First-principles data

Task: estimate the PET-OMAD-S (machine-learned potential) result for ordered PbS0.5Se0.5 [#166].
Answer: cell volume V (hexagonal axes, 12 atoms) 324.6 Å³

Q: What does HSE06 give for ordered Mg0.2Cd0.8S [#82]?
A: The cell volume V is 497.7 Å³, the number of atoms in the cell is 20 and the volume per atom is 24.89 Å³.

Task: estimate the r2SCAN result for CsCl-type PdMg [Pm-3m].
Answer: cell volume V 31.40 Å³ and number of atoms in the cell 2

Task: estimate the PET-MAD-S 1.6 (machine-learned potential) result for zinc blende ZnPo.
Answer: cell volume V (Z = 4) 253.2 Å³

Task: estimate the r2SCAN result for the chromium tantalum niobium boride CrTa4NbB6 [#10].
Answer: cell volume V (Z = 1) 138.8 Å³

Q: What does PET-MAD-S 1.6 (machine-learned potential) give for Sr4Te2BrCl3 [Cm]?
A: The cell volume V is 657.7 Å³, the number of formula units Z is 2 and the volume per atom is 32.89 Å³.

Task: estimate the rev-vdW-DF2 result for HfAg2BaSe2S2 [#5].
Answer: cell volume V 423.0 Å³ and number of atoms in the cell 16

Q: What does r2SCAN+rVV10 give for Y6AlTe5 [C2/m]?
A: The cell volume V (24 atoms) is 694.6 Å³.

Task: estimate the rVV10 result for intermetallic Ta3PdZn2 [#123].
Answer: cell volume V (6 atoms) 98.22 Å³

Task: estimate the SevenNet-0 (machine-learned potential) result for Ge3Sn [R3m].
Answer: cell volume V (hexagonal axes) 323.0 Å³, number of formula units Z 3 and volume per atom 26.92 Å³

Task: estimate the r2SCAN+rVV10 result for the rhenium silver boride Re2AgB3 [#164].
Answer: cell volume V 130.4 Å³, number of atoms in the cell 12 and volume per atom 10.87 Å³

Q: What does PBEsol give for intermetallic BaSrBi [#139]?
A: The cell volume V is 478.8 Å³, the number of formula units Z is 4 and the volume per atom is 39.90 Å³.

Q: What does r2SCAN give for the calcium zinc germanide CaZn2Ge2 [#12]?
A: The cell volume V is 191.1 Å³ and the number of atoms in the cell is 10.

Q: What does r2SCAN give for the rhenium nitride ReN2 [#14]?
A: The cell volume V (12 atoms) is 107.4 Å³.

Q: What does PET-MAD-S 1.6 (machine-learned potential) give for ordered Ga0.5Al0.5Sb [#156]?
A: The cell volume V is 116.9 Å³ and the number of atoms in the cell is 4.

Task: estimate the r2SCAN+D3(BJ) result for YSeCl [#59].
Answer: cell volume V (Z = 2) 171.5 Å³

Task: estimate the r2SCAN result for D019 PtCo3.
Answer: cell volume V 96.00 Å³ and number of atoms in the cell 8

Q: What does PBEsol give for NaC [Immm]?
A: The cell volume V is 140.3 Å³, the number of formula units Z is 4 and the volume per atom is 17.54 Å³.

Task: estimate the r2SCAN result for the calcium silicide CaSi2 [#212].
Answer: cell volume V 257.0 Å³ and number of atoms in the cell 12

Q: What does vdW-DF-cx give for TaOBr2 [#12]?
A: The cell volume V (Z = 4) is 364.3 Å³ and the volume per atom is 22.77 Å³.

Task: estimate the r2SCAN result for the indium tantalum selenide InTaSe2 [#187].
Answer: cell volume V (4 atoms) 95.48 Å³ and volume per atom 23.87 Å³

Q: What does r2SCAN give for intermetallic ZrPtSn [#216]?
A: The cell volume V (Z = 4) is 259.4 Å³.

Q: What does r2SCAN+U give for MnHfB2O6 [#5]?
A: The cell volume V is 414.0 Å³ and the number of atoms in the cell is 40.

Q: What does WC give for vacancy-ordered double perovskite TiK2Cl6?
A: The cell volume V is 927.7 Å³ and the number of formula units Z is 4.

Task: estimate the r2SCAN+D3(BJ) result for VCu2Se3S [#8].
Answer: cell volume V 309.9 Å³ and number of atoms in the cell 14

Task: estimate the HSE06 result for intermetallic YbNi4Au [#216] (remark: doubtful).
Answer: cell volume V (24 atoms) 343.3 Å³

Task: estimate the r2SCAN result for the zirconium titanium carbide ZrTiC [#216].
Answer: cell volume V 745.4 Å³, number of formula units Z 16 and volume per atom 15.53 Å³

Task: estimate the PBEsol result for the tantalum tungsten arsenide TaW7As8 [#8].
Answer: cell volume V (Z = 2) 519.1 Å³

Q: What does PBEsol give for the potassium silver tin selenide KAg3SnSe4 [#215]?
A: The cell volume V (Z = 1) is 276.5 Å³.

Q: What does MACE-MPA-0 (machine-learned potential) give for Zn6Cu2CO [P4/mmm]?
A: The cell volume V (10 atoms) is 139.1 Å³.

Q: What does r2SCAN give for the lanthanum scandium platinum silicide LaScPtSi2 [#119]?
A: The cell volume V is 197.5 Å³ and the number of atoms in the cell is 10.

Q: What does PBEsol give for intermetallic MoFeCo3 [#1] (remark: doubtful: it relaxed to a cell whose proportions differ from the given one's by over 8%)?
A: The cell volume V (Z = 1) is 56.69 Å³.